First-principles data

Y2In4O9 (P-3c1, no. 165) by a search for hops corrected in HSE06 (with a learned potential, which alone relaxed some or all structures) => migration barrier for interstitial Cu along the easiest path, by HSE06 0.99 eV